Crystal & Symmetry & Theory & Result \\
\hline
Y2MnPt3Si4 & P-4m2 & r2SCAN & N(E$_F$) including spin-orbit coupling 0.27 per eV per atom; atomisation energy per atom including spin-orbit effects 5.61 eV atom⁻¹ \\
monoclinic Cs$_3$Ce$_2$SnS$_6$ & C2/m, monoclinic & r²SCAN+rVV10 & N(E$_F$) including spin-orbit coupling 0.90 per eV per atom \\
tetragonal BaHg$_4$ & I4/mmm, tetragonal & r2SCAN & N(E$_F$) including spin-orbit coupling 0.37 per eV per atom \\
L10 AgAu & - & r2SCAN & N(E$_F$) including spin-orbit coupling 0.26 per eV per atom \\